r²SCAN predicts that O$_{5}$RhSr$_{2}$ (Pna2$_{1}$) has an atomic volume of 13 Å3/atom.